Simulation summary

Within r2SCAN with spin–orbit coupling, p-type conduction in arsenopyrite-type FeSbS (remark: The undoped crystal's own electrons and holes change the coefficient by 10 μV/K or more up to 10¹⁸ per cm³ at 600 K and up to 10²⁰ at 900 K, and the second set's often at heavier doping and lower temperature too. Those values, of which some even have their sign reversed, hang on the gap, and on giving electrons and holes the same relaxation time. r2SCAN usually makes a gap too narrow) is found to have a (S²σ/τ)_max at T = 300 K of 22 ×10¹⁰ W/(m K² s), a (S²σ/τ)_max at T = 600 K of 30 ×10¹⁰ W/(m K² s) and a (S²σ/τ)_max at T = 900 K of 30 ×10¹⁰ W/(m K² s).
Within HSE06 with spin–orbit coupling, electrons in KLaGeS4 (space group P21) is found to have a (S²σ/τ)_max at T = 300 K of 6.8 ×10¹⁰ W/(m K² s), a (S²σ/τ)_max at T = 600 K of 14 ×10¹⁰ W/(m K² s) and a (S²σ/τ)_max at T = 900 K of 19 ×10¹⁰ W/(m K² s).
P-type conduction in Ba2CdUO6 (space group Fm-3m) was studied in HSE06 with spin–orbit coupling, where its (S²σ/τ)_max at T = 300 K equals 19 ×10¹⁰ W/(m K² s), its (S²σ/τ)_max at T = 600 K equals 45 ×10¹⁰ W/(m K² s) and its (S²σ/τ)_max at T = 900 K equals 58 ×10¹⁰ W/(m K² s).
Within r2SCAN with spin–orbit coupling, holes in ZnGe(PO4)2 (space group C2/m) is found to have a (S²σ/τ)_max at T = 300 K of 5.8 ×10¹⁰ W/(m K² s), a (S²σ/τ)_max at T = 600 K of 14 ×10¹⁰ W/(m K² s) and a (S²σ/τ)_max at T = 900 K of 21 ×10¹⁰ W/(m K² s).
Within HSE06 with spin–orbit coupling, electrons as charge carriers in SnGeTe2 (space group R3m) is found to have a peak relaxation-time-normalized power factor at 300 K with S at least 100 μV K⁻¹ in absolute value of 21 ×10¹⁰ W/(m K² s).
Electrons as charge carriers in Bi3O4Cl (space group C2/c) was studied in r2SCAN with spin–orbit coupling, where its (S²σ/τ)_max at T = 300 K equals 4.5 ×10¹⁰ W/(m K² s), its (S²σ/τ)_max at T = 600 K equals 9.1 ×10¹⁰ W/(m K² s) and its (S²σ/τ)_max at T = 900 K equals 13 ×10¹⁰ W/(m K² s).
Within HSE06 with spin–orbit coupling, electrons in Mg7Si8O22(O2) (space group C2/m) is found to have a (S²σ/τ)_max at T = 300 K of 4.0 ×10¹⁰ W/(m K² s), a (S²σ/τ)_max at T = 600 K of 2.9 ×10¹⁰ W/(m K² s) and a (S²σ/τ)_max at T = 900 K of 2.2 ×10¹⁰ W/(m K² s).
Electrons in MgCdTeSe (space group R3m) was studied in r2SCAN with spin–orbit coupling, where its (S²σ/τ)_max at T = 300 K equals 1.6 ×10¹⁰ W/(m K² s), its (S²σ/τ)_max at T = 600 K equals 4.4 ×10¹⁰ W/(m K² s) and its (S²σ/τ)_max at T = 900 K equals 8.0 ×10¹⁰ W/(m K² s).
Within r2SCAN with spin–orbit coupling, electrons as charge carriers in Ho2O2(CN2) (space group P-3m1) is found to have a (S²σ/τ)_max at T = 300 K of 5.2 ×10¹⁰ W/(m K² s), a (S²σ/τ)_max at T = 600 K of 17 ×10¹⁰ W/(m K² s) and a (S²σ/τ)_max at T = 900 K of 31 ×10¹⁰ W/(m K² s).
Within r2SCAN with spin–orbit coupling, electrons in rhombohedral Bi2Te3 (space group R-3m) (remark: The undoped crystal's own electrons and holes change the coefficient by 10 μV/K or more up to 10¹⁹ per cm³ at 300 K, up to 10¹⁹ at 600 K and up to 10²⁰ at 900 K, and the second set's often at heavier doping and lower temperature too. Those values, of which some even have their sign reversed, hang on the gap, and on giving electrons and holes the same relaxation time. r2SCAN usually makes a gap too narrow. HSE06 gives these bands a gap of 0.09 eV) is found to have a (S²σ/τ)_max at T = 300 K of 6.5 ×10¹⁰ W/(m K² s), a (S²σ/τ)_max at T = 600 K of 16 ×10¹⁰ W/(m K² s) and a (S²σ/τ)_max at T = 900 K of 37 ×10¹⁰ W/(m K² s).
P-type conduction in orthorhombic black phosphorus was studied in r2SCAN with spin–orbit coupling (remark: The undoped crystal's own electrons and holes change the coefficient by 10 μV/K or more up to 10¹⁹ per cm³ at 300 K, up to 10¹⁹ at 600 K and up to 10²⁰ at 900 K, and the second set's often at heavier doping and lower temperature too. Those values, of which some even have their sign reversed, hang on the gap, and on giving electrons and holes the same relaxation time. r2SCAN can close a real gap. HSE06 gives these bands a gap of 0.41 eV), where its peak relaxation-time-normalized power factor at 300 K with S at least 100 μV K⁻¹ in absolute value equals 2.0 ×10¹⁰ W/(m K² s), its peak relaxation-time-normalized power factor at 600 K with S at least 100 μV K⁻¹ in absolute value equals 5.5 ×10¹⁰ W/(m K² s) and its peak relaxation-time-normalized power factor at 900 K with S at least 100 μV K⁻¹ in absolute value equals 10 ×10¹⁰ W/(m K² s).
Electrons in KNaThF6 (space group P-3) was studied in HSE06 with spin–orbit coupling, where its (S²σ/τ)_max at T = 300 K equals 2.4 ×10¹⁰ W/(m K² s), its (S²σ/τ)_max at T = 600 K equals 3.7 ×10¹⁰ W/(m K² s) and its (S²σ/τ)_max at T = 900 K equals 3.9 ×10¹⁰ W/(m K² s).
Electrons as charge carriers in BaSrAs6 (space group Cm) was studied in HSE06 with spin–orbit coupling, where its (S²σ/τ)_max at T = 300 K equals 8.9 ×10¹⁰ W/(m K² s), its (S²σ/τ)_max at T = 600 K equals 27 ×10¹⁰ W/(m K² s) and its (S²σ/τ)_max at T = 900 K equals 51 ×10¹⁰ W/(m K² s).
Within HSE06 with spin–orbit coupling, electrons as charge carriers in PtSnTe (space group Pca2_1) is found to have a (S²σ/τ)_max at T = 300 K of 6.3 ×10¹⁰ W/(m K² s), a (S²σ/τ)_max at T = 600 K of 23 ×10¹⁰ W/(m K² s) and a (S²σ/τ)_max at T = 900 K of 47 ×10¹⁰ W/(m K² s).
Within r2SCAN with spin–orbit coupling, electrons as charge carriers in TiSnGeO6 (space group P-31c) is found to have a (S²σ/τ)_max at T = 300 K of 8.1 ×10¹⁰ W/(m K² s), a (S²σ/τ)_max at T = 600 K of 21 ×10¹⁰ W/(m K² s) and a (S²σ/τ)_max at T = 900 K of 32 ×10¹⁰ W/(m K² s).
Within HSE06 with spin–orbit coupling, p-type conduction in MgHg4Te5 (space group I-4m2) is found to have a (S²σ/τ)_max at T = 300 K of 4.4 ×10¹⁰ W/(m K² s), a (S²σ/τ)_max at T = 600 K of 11 ×10¹⁰ W/(m K² s) and a (S²σ/τ)_max at T = 900 K of 20 ×10¹⁰ W/(m K² s).